Computed values

Sn₂Si₂CGe₃ [Cm] / SCAN+rVV10 / unit cell volume: 339.8 Å³ / number of atoms in the cell: 16